[r2SCAN+D3(BJ)] Hf3S2SeTe3 in No. 8, Sc_Hf center (next to 2 S, 1 Se and 3 Te), substitution level 1/9: density of states within about 0.4 eV of the Fermi level = 0.153 states/eV per atom
[DFT (r2SCAN)] Rh4Sc in No. 12, Lu_Sc center, substitution level 1/6: density of states within about 0.4 eV of the Fermi level = 0.994 states/eV per atom